[DFT (PBEsol)] Sc₅RhZn₄ [P4/mmm, tetragonal]: E_form = -0.50 eV per atom
[WC] Li₅Y₃ [Amm2, orthorhombic] (remark: doubtful: it includes the strain energy of another functional's geometry): E_form = 0.19 eV per atom
[r2SCAN+U] Ba2Ti5O9 [Pmm2]: E_form = -3.08 eV per atom
[PET-OMat-S (machine-learned potential)] Na₂TlBiIBr₅ [P1, triclinic]: E_form = -1.19 eV per atom
[PET-MAD-S 1.6 (machine-learned potential)] tin monocarbide [P6₃/mmc, hexagonal] (remark: doubtful: it includes the strain energy of another functional's geometry): E_form = 1.23 eV per atom
[DFT (r2SCAN)] LiDy₂CuO₂Se₂ [P-4m2, tetragonal]: E_form = -2.45 eV per atom
[DFT (r2SCAN)] Cr₃Pd₁₂Al [P4/mmm, tetragonal]: E_form = -0.27 eV per atom
[r2SCAN+rVV10] Hg₃Cd₂Te₅ [P6₃mc, hexagonal]: E_form = -0.30 eV per atom
[r2SCAN+rVV10] Sr₂Ni₂Zn [R-3m, rhombohedral]: E_form = -0.11 eV per atom
[r2SCAN+rVV10] InSnSe3 [P-31m] (remark: doubtful: it includes the strain energy of another functional's geometry): E_form = -0.48 eV per atom
[r2SCAN+rVV10] beta-beryllium diiodide: E_form = -0.65 eV per atom; vs observed: BeI2 (phase not stated): formation enthalpy = -189 kJ/mol (298 K)
[DFT (r2SCAN)] Ti₂Ge [P4/nmm, tetragonal]: E_form = -0.65 eV per atom
[DFT (r2SCAN)] CaIr3B2 [P6/mmm]: E_form = -0.65 eV per atom
[DFT (r2SCAN)] AgInSnTe₄ [I-4, tetragonal]: E_form = -0.30 eV per atom
[DFT (r2SCAN)] AcGa₂BO₆ [C2/c, monoclinic]: E_form = -2.65 eV per atom
[DFT (r2SCAN)] BaAg₂VS₄ [I222, orthorhombic]: E_form = -1.07 eV per atom
[DFT (r2SCAN)] RuPdPt₁₄ [P4/mmm, tetragonal]: E_form = -0.01 eV per atom
[HSE06+D3] antifluorite diberyllium boride: E_form = 0.11 eV per atom; vs observed: formation enthalpy = -16.7 kcal/mol (298 K)
[r2SCAN+rVV10] vacancy-ordered double perovskite potassium hexabromostannate(IV) [Fm-3m, cubic]: E_form = -1.35 eV per atom; vs observed: K2SnBr6 (phase not stated): formation enthalpy = -1218 kJ/mol (298 K)
[r2SCAN+rVV10] SrZn₂Cl₆ [C2/c, monoclinic]: E_form = -1.88 eV per atom
[DFT (PBE)] Ruddlesden-Popper Ba₂ZrS₄: E_form = -1.94 eV per atom
[RPA@r2SCAN] YNi3Si2 [P6/mmm]: E_form = -0.66 eV per atom
[DFT (r2SCAN)] Ti₆O [P-31c, trigonal]: E_form = -0.89 eV per atom
[r2SCAN+rVV10] Pt5SnSi [P4/mmm]: E_form = -0.58 eV per atom
[DFT (r2SCAN)] KNa₂CuF₈ [P-1, triclinic]: E_form = -2.10 eV per atom
[r2SCAN+rVV10] La₄SbSeS₂ [P2/m, monoclinic]: E_form = -2.16 eV per atom
[DFT (r2SCAN)] HfSiGe [Cmcm], random alloy: E_form = -0.51 eV per atom
[DFT (r2SCAN)] CoIrPt₂ [R3m, rhombohedral]: E_form = 0.00 eV per atom
[GAM] Nb₄Te₄SeS [P2/m, monoclinic], (2+2) SL (remark: doubtful: it includes the strain energy of another functional's geometry): E_form = -0.20 eV per atom
[r2SCAN+rVV10] Ag₂PbAuCl₆ [P-1, triclinic]: E_form = -0.76 eV per atom
[r2SCAN+U] 12R-Rb2LiFeF6 [R-3m]: E_form = -2.98 eV per atom
[DFT (PBEsol)] Mo₂H [C2/m, monoclinic]: E_form = 0.06 eV per atom